According to DFT (LDA), a Cl atom occupying an O lattice site (ClO) in LaNa<sub>2</sub>O<sub>6</sub>I [R-3] (on 1 of 18 sublattice sites) has a net spin moment of the cell of 1 μB and a largest spin moment on one atom of 0.235 μB.

At the DFT-PBEsol level, a neutral Hf vacancy in SrHfO3 [R-3c] (30-atom cell) shows a net spin moment of the cell of 4 μB.

According to DFT (LDA), neutral antisite N on the Cr sublattice (NCr) (8-fold site) in chromium nitride Cr<sub>8</sub>N [P4<sub>2</sub>/mnm] (supercell of 36 atoms) has a net spin moment of the cell of 0.000 μB and a largest spin moment on one atom of 0.000 μB.

At the r2SCAN+rVV10 level, a Sn atom occupying a Bi lattice site (SnBi) (3-fold site) in calcium bismuth titanium oxide CaBi<sub>2</sub>TiO<sub>6</sub> [R3] (on 1 of 6 sublattice sites) shows a net spin moment of the cell of 1 μB and a largest spin moment on one atom of 0.382 μB.